Simulation summary

| Compound | Space group | Theory | Calculated absorption onset relative to the band gap [eV] | Energy at which direct absorption first reaches 10 per micrometre [eV] | Direct absorption coefficient at 589 nm [per μm] | Ideal solar cell efficiency η (thickness L = 0.5 μm, direct absorption) [%] |
|---|---|---|---|---|---|---|
| C₁₄H₁₅N₅S | P-1, #2 | r²SCAN+rVV10 shifted to the HSE06 gap | 0.10 | 2.53 | 0.00 | 14.9 |
| Tl6TeS2 | P31m | r²SCAN+rVV10 shifted to the HSE06 gap | 0.20 | 1.77 | 34 | 26.6 |